DFT results

According to GGA-PBEsol, MgGeP₂ (Fdd2) has a volume of the conventional unit cell of 701.1 Å³ and a number of atoms in the cell of 32.

According to r2SCAN-L, the yttrium iridium boride YIr₃B₂ (P6/mmm) has a unit cell volume of 81.48 Å³ and a number of formula units Z of 1.

At the GGA-PBEsol level, intermetallic Ir₂PdIn₃ (P4/mmm) shows a unit cell volume (Z = 1) of 100.3 Å³.

At the r2SCAN meta-GGA level, Ca3MoO6 (R-3) shows a volume of the conventional unit cell (hexagonal axes, 60 atoms) of 826.2 Å³.

According to r2SCAN meta-GGA, V₂₀RuSi₄C₇ (Cmm2) has a unit cell volume of 709.8 Å³, a number of formula units Z of 2 and a volume per atom of 11.09 Å³.

According to MACE-MPA-0 (machine-learned potential), In₂TlAlSbAs₃ (Cm) has a unit cell volume (16 atoms) of 478.0 Å³.

According to r2SCAN meta-GGA, the rubidium zirconium molybdenum oxide Rb₈ZrMo₆O₂₄ (C2/m) has a conventional cell volume (Z = 2) of 1430 Å³.

At the r2SCAN meta-GGA level, intermetallic Mg₂NiPd (P4/mmm) shows a unit cell volume of 59.00 Å³, a number of atoms in the cell of 4 and a volume per atom of 14.75 Å³.

According to DFT-LDA, SbP₃S₂Se₄ (Cm) has a unit cell volume of 420.2 Å³ and a number of formula units Z of 2.

According to HSE06 hybrid DFT, the scandium zirconium nitride ScZr₃N₄ (Cmmm) has a unit cell volume of 187.4 Å³, a number of atoms in the cell of 16 and a volume per atom of 11.71 Å³.

At the AM05 level, Sn₃Si₄C₃ (Cm) shows a cell volume (Z = 2) of 326.0 Å³ and a volume per atom of 16.30 Å³.

According to GGA-PBEsol, Co4GaAlSn2 (Pmmm) has a cell volume of 105.3 Å³ and a number of formula units Z of 1.

At the SevenNet-0 (machine-learned potential) level, L10 PdPt (P4/mmm) shows a unit cell volume of 31.12 Å³ and a number of formula units Z of 1.

At the r2SCAN meta-GGA level, the palladium carbide Pd₂C (R3̄m) shows a cell volume V (hexagonal axes) of 214.4 Å³, a number of formula units Z of 6 and a volume per atom of 11.91 Å³.

At the optPBE-vdW level, intermetallic CaMg₃La₂ (P4/mmm) shows a unit cell volume (6 atoms) of 187.4 Å³.

At the optB88-vdW level, Cd₄Zn₄S₇Se (P3m1) shows a cell volume V of 377.7 Å³ and a number of formula units Z of 1.

At the r2SCAN meta-GGA level, intermetallic Ti₂IrAl₅ (C2/m) shows a volume of the conventional unit cell (Z = 2) of 244.8 Å³.

At the MACE-MPA-0 (machine-learned potential) level, Cs2KRbHg2Te2 (P4222) shows a unit cell volume of 677.9 Å³ and a number of formula units Z of 2.

According to SCAN, B2 HfRu (Pm-3m) has a unit cell volume of 32.83 Å³, a number of formula units Z of 1 and a volume per atom of 16.41 Å³.

According to r2SCAN meta-GGA, Ba3ZrPb2O9 (P4/mmm) has a unit cell volume (15 atoms) of 231.7 Å³ and a volume per atom of 15.45 Å³.

At the GGA-PBEsol level, ordered ZnSe₀.₂₅Te₀.₅S₀.₂₅ (Cm) shows a cell volume (16 atoms) of 387.9 Å³.

According to GGA-PBEsol, intermetallic TiPt₈ (I4/mmm) has a unit-cell volume of 267.8 Å³ and a number of atoms in the cell of 18.

According to r2SCAN meta-GGA, NaLi3Ru4O8 (C2/m) has a conventional cell volume (32 atoms) of 287.8 Å³ and a volume per atom of 8.995 Å³.

At the GGA-PBEsol level, CoAgAl2 (P4/mmm) shows a volume of the unit cell of 54.45 Å³ and a number of atoms in the cell of 4.